Computed values

Formula	Space group	Functional	Remark	Result
BaCo2Sb2	I4/mmm	DFT (r2SCAN)	-	unit cell volume 230.7 Å³; number of formula units Z 2
HgMgO4Zn2	Cm	DFT (PBEsol)	-	unit cell volume 209.5 Å³; number of formula units Z 2; volume per atom 13.09 Å³
HMn2O4Sc	P2/c	r2SCAN+rVV10	-	unit cell volume (Z = 2) 180.6 Å³
NiCu2In4	R-3m	DFT (PBEsol)	-	unit cell volume (hexagonal axes, Z = 3) 396.6 Å³; volume per atom 18.88 Å³
CdSe3Te3Zn5	P3m1	WC	-	unit cell volume 322.2 Å³; number of formula units Z 1; volume per atom 26.85 Å³
Hg2TeSe	P-4m2	vdW-DF3-opt1	-	unit cell volume 129.2 Å³; number of atoms in the cell 4; volume per atom 32.30 Å³
OSc4	Pm-3m	DFT (PBE)	-	unit cell volume (5 atoms) 94.75 Å³; volume per atom 18.95 Å³
Cu4Te4I	Immm	r2SCAN+rVV10	-	unit cell volume 436.7 Å³; number of formula units Z 2
BeO32Pt7S8	P-1	hybrid DFT (HSE06)	-	unit cell volume (Z = 1) 708.5 Å³; volume per atom 14.76 Å³
Cl5KPb2	P2_1/c	DFT (PBEsol)	it relaxed far from the starting structure	unit cell volume 858.2 Å³; number of formula units Z 4
Ge4InLa2Ni3	P-4m2	DFT (r2SCAN)	-	unit cell volume (10 atoms) 184.4 Å³
La2AgInSe5	Pnma	r2SCAN+rVV10	-	unit cell volume 907.9 Å³; number of atoms in the cell 36; volume per atom 25.22 Å³